crystal  symmetry  case  theory  harmonic heat capacity CV at 298 K (r2SCAN) [J/(mol K)]
AlNi4Si3  Pm  -  r2SCAN, harmonic, at constant volume  173.6
CoMn9N12Zn2  Fmmm  -  r2SCAN, harmonic, at constant volume  482
B3CrMn  Cmcm  -  r2SCAN, harmonic, at constant volume  83.0
BaBi2Ta2O9 (barium bismuth tantalate)  Fmm2  -  r2SCAN, harmonic, at constant volume  281
Zr2As3Se  P4mm  -  r2SCAN, harmonic, at constant volume  141.6
Ba3SiO5 (tribarium silicate)  I4/mcm  -  r2SCAN, harmonic, at constant volume  180.0
N3SiTi4  P63/mmc  element: Si  r2SCAN, harmonic, at constant volume  152.0
Al2B2O7Pb  R32  -  r2SCAN, harmonic, at constant volume  187
C11b Al2Fe  -  -  r2SCAN, harmonic, at constant volume  63.0
Sc3Se2Te2  C2/m  element: Sc  r2SCAN, harmonic, at constant volume  166.6
GaVO4 (gallium orthovanadate)  Cmcm  -  r2SCAN, harmonic, at constant volume  106.8
BiSc3Te2  Immm  -  r2SCAN+rVV10, harmonic, at constant volume  144.0
AlBe2Cl8Ge4LiS8  Cc  -  r2SCAN, harmonic, at constant volume  516
CoRu3  P63/mmc  -  r2SCAN, harmonic, at constant volume  92.4
BaHfN2  P4/nmm  -  r2SCAN, harmonic, at constant volume  82.0
La3Ni  Pnma  -  r2SCAN, harmonic, at constant volume  98.4